Te2Se in R3m, +2.4% biaxial strain in the (0001) plane
functional: r²SCAN+D3(BJ)
frequency of the lowest Γ-point optical mode (negative values denote imaginary frequencies): 70.52 cm-1